Computed values

Formula & System & Method & Remark & E$_{form}$ (E$_{F}$ at midgap) [eV] \\
\hline
pyrochlore Bi$_{2}$Pt$_{2}$O$_{7}$ & V$_\text{Pt}$ center, in equilibrium with the phases into which the crystal would decompose & r2SCAN with HSE06 band edges & further charges may be stable & 2.41 \\